At the MACE-MPA-0 (machine-learned potential) level, BaGa<sub>2</sub>GeO<sub>6</sub> (R-3) (R-3-type order, 33% pairs of dissimilar atoms) shows a ΔE relative to the R-3 ordered structure (67% unlike pairs) of 66.66 meV per atom.

At the r²SCAN level, keutschite (AgCu₂AsS₄) (at T = 300 K) shows an a-axis lattice thermal conductivity of 1.3 W/mK, a b-axis lattice thermal conductivity of 1.3 W/mK and a κ<sub>L</sub> along c of 0.99 W/mK.

At the r²SCAN level, Co<sub>2</sub>RuGa<sub>4</sub> intermetallic (I4/mmm) shows a Co atomic magnetic moment μ(Co) of 0.56 μ_B and a Ru atomic magnetic moment μ(Ru) of -0.30 μ_B.

At the r²SCAN level, Zr<sub>2</sub>Pt<sub>2</sub>Zn intermetallic (P4/mbm) shows a real part ε<sub>1</sub> of the complex permittivity for 633 nm light of 0.32 and an imaginary part of the relative permittivity at 633 nm of 15.

At the the RPA on the spins' coupling (on r2SCAN+U's orbitals) level, F<sub>5</sub>Fe<sub>3</sub>O<sub>2</sub> (P2<sub>1</sub>/c) shows a RPA ferromagnetic stabilization energy of -164 meV per magnetic atom.

According to r²SCAN, Fe<sub>3</sub>GaAl intermetallic (R-3m) has a free-carrier plasma frequency of 3.87 eV, a √⟨v_F²⟩ of 4.06 ×10⁵ m/s, a resistivity–mean free path product (ρλ) of 16.0 ×10⁻¹⁶ Ω m², a smallest intraband plasma frequency of 3.33 eV, a maximum plasma energy ħω_p of 4.78 eV and a resistivity–mean free path product along the best axis of 11.2 ×10⁻¹⁶ Ω m².

According to r²SCAN, clinosafflorite (cobalt diarsenide) (absolute temperature 300 K) has a median mean free path of heat carriers of 67 nm, a median heat-carrier speed of 3.0 km/s and a thermal-conductivity-weighted median phonon lifetime of 21 ps.

At the r2SCAN+rVV10 level, K<sub>2</sub>BiScTe<sub>4</sub> (potassium bismuth scandium telluride) (P2/m) shows an enthalpy of formation of -1.10 eV/atom.

At the r2SCAN + SOC level, C<sub>10</sub>H<sub>8</sub>Br<sub>2</sub>N<sub>2</sub>Pb (C2/c) shows a valence-band spin splitting Δ<sub>v</sub> of 0.00 meV, an α (VB spin splitting) of 0.00 eV Å, a conduction-band spin splitting of 0.00 meV and a CB spin-splitting coefficient α of 0.00 eV Å.

At the r²SCAN level, AsBaF<sub>5</sub> (Pbcm) shows a magnitude of e²qQ/h at the As site of 142 MHz and a maximum arsenic nuclear quadrupole resonance (NQR) frequency of 71.0 MHz.

According to r²SCAN, V<sub>6</sub>PdSi (vanadium palladium silicide) (Pm-3) has a bare intraband plasma frequency ħω_p of 3.09 eV, a lowest plasmon excitation energy of 17.74 eV, a LSPR quality factor −ε′/ε″ (λ = 633 nm) of 0.43, a solar energy absorption of an opaque layer of 33 %, a visible transmittance T<sub>vis</sub> at a film thickness of 10 nm of 16 % and an interband ε<sub>2</sub> averaged over 800–2500 nm of 64.

According to r²SCAN, Na2CoH5 (P4/mmm) has a magnitude of e²qQ/h at the Co site of 163 MHz and a maximum cobalt nuclear quadrupole resonance (NQR) frequency of 34.9 MHz.

According to r²SCAN, Ca<sub>6</sub>PtAu intermetallic (Amm2) has an occupation n_5d per Pt atom of 9.5, a band center ε_5d − E<sub>F</sub> of occupied Pt states of -3.15 eV, an occupation n_5d per Au atom of 9.8 and a band center ε_5d − E<sub>F</sub> of occupied Au states of -4.92 eV.

According to r²SCAN, Zr<sub>6</sub>Cu<sub>16</sub>Al<sub>7</sub> intermetallic (Fm-3m) has an average volume per atom of 14.4 Å3/atom.

According to r2SCAN + SOC, Ba2P2Se6 (R-3) has a valence-band spin splitting Δ<sub>v</sub> of 0.00 meV, an α (VB spin splitting) of 0.00 eV Å, a conduction-band spin splitting of 0.00 meV and a CB spin-splitting coefficient α of 0.00 eV Å.

According to HSE06 + SOC, the Al<sub>x</sub>Ga<sub>1−x</sub>As (x = 0.4375)/GaAs<sub>1−x</sub>Sb<sub>x</sub> (x = 0.125) interface (substrate: GaAs(001)) has a conduction-band offset (GaAs<sub>0.875</sub>Sb<sub>0.125</sub> minus Al<sub>0.4375</sub>Ga<sub>0.5625</sub>As) of -0.391 eV, a valence-band offset (Al<sub>0.4375</sub>Ga<sub>0.5625</sub>As minus GaAs<sub>0.875</sub>Sb<sub>0.125</sub>) of -0.467 eV, a computed band gap E<sub>g</sub> of Al<sub>0.4375</sub>Ga<sub>0.5625</sub>As of 1.916 eV and a computed band gap E<sub>g</sub> of GaAs<sub>0.875</sub>Sb<sub>0.125</sub> of 1.057 eV.

According to r2SCAN + SOC, negative charge carriers (e⁻) in tantalum(IV) oxide (Pbca) (remark: The undoped crystal's own electrons and holes change the coefficient by 10 μV/K or more up to 10²⁰ per cm³ at 300 K, up to 10²⁰ at 600 K and up to 10²⁰ at 900 K, and the second set's often at heavier doping and lower temperature too. Those values hang on the overlap, and on giving electrons and holes the same relaxation time. r2SCAN can close a real gap) has a Seebeck coefficient α for a doping density of 1e+18/cm³ at 300 K of -31 μV/K, a Seebeck coefficient α for a doping density of 1e+19/cm³ at 300 K of -37 μV/K, a Seebeck coefficient α for a doping density of 1e+20/cm³ at 300 K of -67 μV/K and a Seebeck coefficient α for a doping density of 1e+21/cm³ at 300 K of -24 μV/K.

At the r²SCAN level, Ba<sub>2</sub>O<sub>10</sub>P<sub>2</sub>U (C2/m) (remark: elastically unstable) shows a 44 component of the elastic stiffness tensor in Voigt notation of 11.2 GPa, a 55 component of the elastic stiffness tensor in Voigt notation of 21.5 GPa, a 66 component of the elastic stiffness tensor in Voigt notation of 3.6 GPa, a 15 component of the elastic stiffness tensor in Voigt notation of -5.3 GPa, a 25 component of the elastic stiffness tensor in Voigt notation of -0.3 GPa and a 35 component of the elastic stiffness tensor in Voigt notation of -6.4 GPa.

At the r²SCAN level, La<sub>2</sub>RhIrGa intermetallic (P4/nmm) shows an average volume per atom of 24.3 Å3/atom.

At the r²SCAN level, a (110) slab of Ag<sub>2</sub>Mn<sub>3</sub>V<sub>3</sub>O<sub>12</sub> (silver manganese vanadium oxide) (C2/c) (terminated by O over O, MnO<sub>2</sub> and V and, on the other side, terminated by O (out of MnO<sub>3</sub>) over O and V) shows an average surface energy of 0.71 J m-2 and a tensile surface stress averaged over both faces and all in-plane directions of 0.9 N/m.

According to r2SCAN with HSE06 band edges, a C vacancy in carborundum (P3m1) (Wyckoff position 1c at (2/3, 1/3, 0.95)) has a zero-phonon line (ZPL) for hole capture at q = +1 of 1.62 eV, a relaxation energy for hole capture in charge state +1 of 0.62 eV, an average phonon energy ⟨ħω⟩ for hole trapping at a defect of charge +1 of 61 meV, a Huang–Rhys factor (lower bound) for hole capture in the +1 charge state of 10.1, a classical energy barrier for hole capture by multiphonon emission at charge +1 of 0.41 eV and an emission peak energy for radiative hole capture in charge state +1 of 1.01 eV.

According to r2SCAN+rVV10, TlSrNpBr6 (P-31c) has a Np–Br nearest-neighbor distance of 2.90 Å, a Sr–Br nearest-neighbor distance of 3.03 Å and a Tl–Br nearest-neighbor distance of 3.28 Å.

According to r2SCAN+D3(BJ), 3R-niobium(IV) selenide (R3m) (remark: doubtful: two programs disagree under rVV10) has a c lattice constant of 19.15 Å. In the lab, NbSe2 (R3m) shows a = 3.45, c = 18.88 Å (3R, phase reported at Nb excess x about 0.11).

According to r²SCAN, Zr2Co3Pt (R-3m) has a partial DOS of Zr 4d states at E<sub>F</sub> per eV and Zr atom of 0.97, a partial DOS of Co 3d states at E<sub>F</sub> per eV and Co atom of 0.68 and a partial DOS of Pt 5d states at E<sub>F</sub> per eV and Pt atom of 0.18.

At the r2SCAN+rVV10 with HSE06 band edges level, Sr on the Sn site in Sr<sub>2</sub>SnS<sub>4</sub> (strontium tin sulfide) (Ama2) shows a ZPL energy for electron capture by the +2 charge state of 2.22 eV, a reorganisation energy λ for electron capture by a centre of charge +2 of 1.51 eV, a ⟨ħω⟩ (e⁻ capture, initial q = +2) of 34 meV, a Huang–Rhys factor (lower bound) for electron capture in the +2 charge state of 45.0, a configuration-coordinate crossing-point barrier for electron capture by the +2 charge state of 0.08 eV and a PL peak position for radiative electron capture by the +2 charge state of 0.71 eV.

At the r²SCAN level, Pd<sub>3</sub>AgTe (palladium silver telluride) (P2<sub>1</sub>/m) shows a free-carrier plasma frequency of 3.97 eV, a √⟨v_F²⟩ of 5.38 ×10⁵ m/s, a resistivity–mean free path product (ρλ) of 18.0 ×10⁻¹⁶ Ω m², a smallest intraband plasma frequency of 2.64 eV, a maximum plasma energy ħω_p of 4.83 eV and a resistivity–mean free path product along the best axis of 12.5 ×10⁻¹⁶ Ω m².

According to r²SCAN, Sc<sub>2</sub>Cu<sub>3</sub>Ga<sub>4</sub> intermetallic (Cmce) has a width of the hyperbolic frequency range of 0.00 eV and an interband ε<sub>2</sub> averaged over 800–2500 nm of 48.

At the r²SCAN level, IrCuSn4 (I41/amd) shows an imaginary part of the dielectric constant due to interband transitions at 3 eV of 14 and an imaginary part of the dielectric constant due to interband transitions at 5 eV of 9.8.

According to r2SCAN+rVV10, Cl<sub>2</sub>S<sub>2</sub>U (C2/m) has an enthalpy of formation of -1.67 eV/atom.

According to r²SCAN, LiCuF<sub>2</sub> (lithium copper fluoride) (R-3m) has a Cu–F nearest-neighbor distance of 1.82 Å and a Li–F nearest-neighbor distance of 1.98 Å.

According to optB88-vdW, GeHf<sub>3</sub>Ru<sub>3</sub>Si<sub>2</sub> (P-62m) (remark: doubtful: it includes the strain energy of another functional's geometry) has an enthalpy of formation of -0.77 eV/atom.

According to GGA-PBEsol, PbZn<sub>4</sub>Se<sub>5</sub> (lead zinc selenide) (Imm2) has a lowest zone-center optical phonon frequency (negative if imaginary) of 18.76 1/cm, a direction-averaged optical dielectric constant of 8.111 and a mean long-wavelength refractive index of 2.848.